First-principles data

Formula; Symmetry; Theory; Result
Ba4RhSbO8; Cmmm; r2SCAN meta-GGA; "volume of the unit cell (Z = 2) 442.1 Å³; volume per atom 15.79 Å³"
BiTlF6; Fm-3m; r2SCAN meta-GGA; "volume of the unit cell 690.3 Å³; number of atoms in the cell 32"
VRhCoIr; Pmmm; r2SCAN meta-GGA; volume of the unit cell (4 atoms) 50.82 Å³
lithium gadolinium sulfide LiGdS2; I41/amd; r2SCAN meta-GGA; "volume of the unit cell 339.4 Å³; number of atoms in the cell 16"
o-HfO2; Pca21; r2SCAN+D3(BJ)-ATM; volume of the unit cell (Z = 4) 132.9 Å³
Ni-Pt-Al compound NiPtAl2; P4/mmm; r2SCAN meta-GGA; "volume of the unit cell 52.28 Å³; number of formula units Z 1"
Ti-Zn compound TiZn3; Fm-3m; rev-vdW-DF2; volume of the unit cell (16 atoms) 233.4 Å³
ordered GeS0.25Se0.25Te0.5; Pm; DFT-LDA; "volume of the unit cell (8 atoms) 185.0 Å³; volume per atom 23.12 Å³"
ordered Rb0.5K0.5AuTe; Pmma; r2SCAN+rVV10; "volume of the unit cell 410.9 Å³; number of atoms in the cell 12"
iridium aluminum germanide Ir4Al5Ge; Cmmm; DFT (PBEsol); volume of the unit cell (Z = 2) 281.6 Å³
CdPtO3; Pnma; r2SCAN meta-GGA; "volume of the unit cell 229.4 Å³; number of atoms in the cell 20"
manganese bromide MnBr2; C2/m; DFT-LDA; "volume of the unit cell 146.7 Å³; number of atoms in the cell 6; volume per atom 24.44 Å³"
HfAgCuIn; F-43m; PET-MAD-S 1.6 (machine-learned potential); volume of the unit cell (Z = 4) 280.5 Å³
MgNi9Ge2AsO16; R-3m; r2SCAN+U; "volume of the unit cell (hexagonal axes) 868.3 Å³; number of atoms in the cell 87; volume per atom 9.980 Å³"
Mg2SnPbPAs3; P1; HSE06 hybrid DFT; "volume of the unit cell 221.3 Å³; number of atoms in the cell 8; volume per atom 27.66 Å³"
Ir-Pd compound IrPd2; Cmcm; r2SCAN meta-GGA; volume of the unit cell (12 atoms) 175.2 Å³
zinc titanium lead oxide Zn2TiPbO6; R3; WC; "volume of the unit cell (hexagonal axes) 338.2 Å³; number of formula units Z 3"
barium strontium gallium silicide BaSr2Ga2Si2; Immm; DFT (PBEsol); "volume of the unit cell 382.1 Å³; number of formula units Z 2; volume per atom 27.29 Å³"
cesium hydride CsH2; C2/m; r2SCAN meta-GGA; volume of the unit cell (12 atoms) 310.6 Å³
Mn2GeN3; Cmc21; r2SCAN meta-GGA; volume of the unit cell (24 atoms) 280.1 Å³
WSeS; P-3m1; HSE06+D3; volume of the unit cell (Z = 2) 106.9 Å³
Ca3HfP2Se2; R-3m; r2SCAN+rVV10; "volume of the unit cell (hexagonal axes) 552.5 Å³; number of atoms in the cell 24"
Fe2SeS2; P21/c; r2SCAN+rVV10; "volume of the unit cell 711.2 Å³; number of atoms in the cell 40"
ZrSiSe; P4/nmm; MACE-MPA-0 (machine-learned potential); "volume of the unit cell 111.4 Å³; number of formula units Z 2"